First-principles data

zinc-blende SnGe by DFT (PBE) → volume of the unit cell 240.0 Å³, number of formula units Z 4
hexagonal HfZrZn (P6₃/mmc) by PET-OMat-S (machine-learned potential) → volume of the unit cell (6 atoms) 118.9 Å³, volume per atom 19.81 Å³
monoclinic Hg₂Ge₂PAs₃ (C2) by SevenNet-l3i5 (machine-learned potential) → volume of the unit cell 824.4 Å³, number of formula units Z 4
Zr5O3 (Pmc21) by DFT (r2SCAN) → volume of the unit cell (16 atoms) 247.7 Å³
V3C2N (C2/m) by DFT (PBEsol) (remark: doubtful: it relaxed to a cell whose proportions differ from the given one's by over 8%) → volume of the unit cell (12 atoms) 103.7 Å³
tetragonal MgPt₂Al (P4/mmm) by PET-OMAD-S (machine-learned potential) → volume of the unit cell (Z = 1) 58.61 Å³, volume per atom 14.65 Å³
tetragonal AuCuHgSnS₄ (I4̄) by AM05 → volume of the unit cell 358.1 Å³, number of formula units Z 2
KTa3Te3 (P63/m) by r2SCAN+rVV10 → volume of the unit cell (14 atoms) 389.9 Å³, volume per atom 27.85 Å³
cubic LiHfIrSn (F4̄3m) by DFT (r2SCAN) → volume of the unit cell (Z = 4) 265.1 Å³
tetragonal BaCuAlSi₂ (I4̄m2) by hybrid DFT (HSE06) → volume of the unit cell 198.5 Å³, number of formula units Z 2, volume per atom 19.85 Å³
Pb2CrS2Br2 (I4/mmm) by r2SCAN+rVV10 → volume of the unit cell 355.9 Å³, number of atoms in the cell 14
rhombohedral TaV₃O₆ (R3) by r2SCAN+U → volume of the unit cell (hexagonal axes) 324.6 Å³, number of atoms in the cell 30, volume per atom 10.82 Å³